Calculated properties

Compound	Space group	Theory	Result
tetragonal YRu$_{2}$Ga$_{2}$C	P4/mmm, tetragonal	r²SCAN	mean net atomic charge of Y from Bader analysis 1.73 e; mean net atomic charge of Ru from Bader analysis -0.19 e; mean net atomic charge of Ga from Bader analysis -0.15 e; mean net atomic charge of C from Bader analysis -1.05 e
monoclinic TiOCl$_{3}$	P2$_{1}$, monoclinic	r2SCAN+rVV10	mean net atomic charge of Ti from Bader analysis 2.20 e; mean net atomic charge of O from Bader analysis -1.18 e; mean net atomic charge of Cl from Bader analysis -0.34 e
monoclinic CsKPuBr$_{6}$	Cc, monoclinic	r2SCAN+U	mean net atomic charge of Cs from Bader analysis 0.87 e; mean net atomic charge of K from Bader analysis 0.89 e; mean net atomic charge of Pu from Bader analysis 2.10 e; mean net atomic charge of Br from Bader analysis -0.64 e
LaZrSn	P4/nmm	r²SCAN	mean net atomic charge of La from Bader analysis 1.28 e; mean net atomic charge of Zr from Bader analysis 0.67 e; mean net atomic charge of Sn from Bader analysis -1.95 e
NaVH3BP2O10	C2/c	r2SCAN+U	mean net atomic charge of Na from Bader analysis 0.91 e; mean net atomic charge of V from Bader analysis 2.06 e; mean net atomic charge of H from Bader analysis 0.64 e; mean net atomic charge of B from Bader analysis 2.46 e; mean net atomic charge of P from Bader analysis 3.89 e; mean net atomic charge of O from Bader analysis -1.51 e
tetragonal CaGa$_{3}$Al$_{4}$	P4/mmm, tetragonal	r²SCAN	mean net atomic charge of Ca from Bader analysis 1.40 e; mean net atomic charge of Ga from Bader analysis -1.93 e; mean net atomic charge of Al from Bader analysis 1.09 e
monoclinic Sr$_{2}$LaPaP$_{4}$	P2/m, monoclinic	r2SCAN+rVV10	mean net atomic charge of Sr from Bader analysis 1.44 e; mean net atomic charge of La from Bader analysis 1.70 e; mean net atomic charge of Pa from Bader analysis 2.02 e; mean net atomic charge of P from Bader analysis -1.65 e
trigonal Pt$_{2}$RhTe$_{6}$	P-31m, trigonal	r2SCAN+rVV10	mean net atomic charge of Pt from Bader analysis -0.45 e; mean net atomic charge of Rh from Bader analysis -0.20 e; mean net atomic charge of Te from Bader analysis 0.18 e
rhombohedral Sr$_{3}$Y$_{3}$ScTe$_{8}$	R-3m, rhombohedral	r2SCAN+rVV10	mean net atomic charge of Sr from Bader analysis 1.43 e; mean net atomic charge of Y from Bader analysis 1.78 e; mean net atomic charge of Sc from Bader analysis 1.67 e; mean net atomic charge of Te from Bader analysis -1.41 e
Sc2Ti4Ni3N3	C2/c	r²SCAN	mean net atomic charge of Sc from Bader analysis 1.62 e; mean net atomic charge of Ti from Bader analysis 1.50 e; mean net atomic charge of Ni from Bader analysis -1.24 e; mean net atomic charge of N from Bader analysis -1.84 e
orthorhombic LaYPd$_{3}$	Cmcm, orthorhombic	r²SCAN	mean net atomic charge of La from Bader analysis 1.60 e; mean net atomic charge of Y from Bader analysis 1.68 e; mean net atomic charge of Pd from Bader analysis -1.10 e
monoclinic La$_{6}$As$_{2}$N	P2$_{1}$/c, monoclinic	r2SCAN+rVV10	mean net atomic charge of La from Bader analysis 0.90 e; mean net atomic charge of As from Bader analysis -1.81 e; mean net atomic charge of N from Bader analysis -1.76 e
orthorhombic CaMg$_{4}$Pd	Pmma, orthorhombic	r²SCAN	mean net atomic charge of Ca from Bader analysis 1.29 e; mean net atomic charge of Mg from Bader analysis 0.73 e; mean net atomic charge of Pd from Bader analysis -4.20 e
Ag2NiCr3Se8	R-3m	r²SCAN	mean net atomic charge of Ag from Bader analysis 0.36 e; mean net atomic charge of Ni from Bader analysis 0.59 e; mean net atomic charge of Cr from Bader analysis 1.24 e; mean net atomic charge of Se from Bader analysis -0.63 e
YMg4Pt5	P4/mmm	r²SCAN	mean net atomic charge of Y from Bader analysis 1.73 e; mean net atomic charge of Mg from Bader analysis 1.62 e; mean net atomic charge of Pt from Bader analysis -1.65 e
hexagonal NiPdGe	P-62m, hexagonal	r²SCAN	mean net atomic charge of Ni from Bader analysis -0.01 e; mean net atomic charge of Pd from Bader analysis -0.23 e; mean net atomic charge of Ge from Bader analysis 0.24 e
hexagonal Ba$_{5}$As$_{3}$H	P6$_{3}$/mcm, hexagonal	r2SCAN+rVV10	mean net atomic charge of Ba from Bader analysis 1.26 e; mean net atomic charge of As from Bader analysis -1.85 e; mean net atomic charge of H from Bader analysis -0.76 e
hexagonal Nb$_{2}$Co$_{3}$Si	P6$_{3}$/mmc, hexagonal	r²SCAN	mean net atomic charge of Nb from Bader analysis 1.08 e; mean net atomic charge of Co from Bader analysis -0.63 e; mean net atomic charge of Si from Bader analysis -0.25 e
trigonal KTmSnCl$_{6}$	P312, trigonal	r2SCAN+rVV10	mean net atomic charge of K from Bader analysis 0.88 e; mean net atomic charge of Tm from Bader analysis 2.13 e; mean net atomic charge of Sn from Bader analysis 1.37 e; mean net atomic charge of Cl from Bader analysis -0.73 e
C6H5N2Cl	P-1	r2SCAN+rVV10	mean net atomic charge of C from Bader analysis 0.36 e; mean net atomic charge of H from Bader analysis 0.24 e; mean net atomic charge of N from Bader analysis -1.31 e; mean net atomic charge of Cl from Bader analysis -0.75 e
tetragonal FeAl$_{2}$Se$_{4}$	I-4, tetragonal	r²SCAN	mean net atomic charge of Fe from Bader analysis 0.98 e; mean net atomic charge of Al from Bader analysis 2.22 e; mean net atomic charge of Se from Bader analysis -1.35 e
tetragonal trinickel phosphide	-	r²SCAN	mean net atomic charge of Ni from Bader analysis 0.13 e; mean net atomic charge of P from Bader analysis -0.39 e
hexagonal Cu$_{6}$GaSn	P-6m2, hexagonal	r²SCAN	mean net atomic charge of Cu from Bader analysis -0.08 e; mean net atomic charge of Ga from Bader analysis 0.20 e; mean net atomic charge of Sn from Bader analysis 0.26 e
tetragonal MgZr$_{2}$Cu	P4mm, tetragonal	r²SCAN	mean net atomic charge of Mg from Bader analysis 1.25 e; mean net atomic charge of Zr from Bader analysis 0.19 e; mean net atomic charge of Cu from Bader analysis -1.63 e
monoclinic La$_{2}$RhGa	P2$_{1}$/m, monoclinic	r²SCAN	mean net atomic charge of La from Bader analysis 1.22 e; mean net atomic charge of Rh from Bader analysis -1.52 e; mean net atomic charge of Ga from Bader analysis -0.92 e
GdVB4	Pbam	r²SCAN	mean net atomic charge of Gd from Bader analysis 1.59 e; mean net atomic charge of V from Bader analysis 1.14 e; mean net atomic charge of B from Bader analysis -0.68 e
monoclinic BaLuAgTeS$_{2}$	P2$_{1}$/m, monoclinic	r2SCAN+rVV10	mean net atomic charge of Ag from Bader analysis 0.07 e; mean net atomic charge of Ba from Bader analysis 1.45 e; mean net atomic charge of Lu from Bader analysis 1.95 e; mean net atomic charge of Te from Bader analysis -0.80 e; mean net atomic charge of S from Bader analysis -1.34 e
tetragonal Sb$_{3}$O$_{2}$S$_{3}$	I4/mmm, tetragonal	r2SCAN+rVV10	mean net atomic charge of Sb from Bader analysis 1.62 e; mean net atomic charge of O from Bader analysis -1.27 e; mean net atomic charge of S from Bader analysis -0.78 e
monoclinic Pt$_{6}$Bi$_{2}$As	C2/m, monoclinic	r²SCAN	mean net atomic charge of Pt from Bader analysis -0.38 e; mean net atomic charge of Bi from Bader analysis 0.97 e; mean net atomic charge of As from Bader analysis 0.37 e
FrAmTe4	P4/nbm	r2SCAN+rVV10	mean net atomic charge of Fr from Bader analysis 0.78 e; mean net atomic charge of Am from Bader analysis 1.45 e; mean net atomic charge of Te from Bader analysis -0.56 e
cubic HoCr$_{2}$Al$_{20}$	Fd-3m, cubic	r²SCAN	mean net atomic charge of Ho from Bader analysis 1.35 e; mean net atomic charge of Cr from Bader analysis -1.62 e; mean net atomic charge of Al from Bader analysis 0.09 e
RhAuBi6	R-3	r2SCAN+rVV10	mean net atomic charge of Rh from Bader analysis -0.68 e; mean net atomic charge of Au from Bader analysis -0.66 e; mean net atomic charge of Bi from Bader analysis 0.22 e